r²SCAN+SOC predicts that Nb₄Pt intermetallic (space group R3̄m) has a volume of the conventional unit cell (hexagonal axes, 15 atoms) of 259.9 Å³.
r²SCAN predicts that Sc₄RhAg intermetallic (space group F4̄3m) has a volume of the conventional unit cell (96 atoms) of 1979 Å³.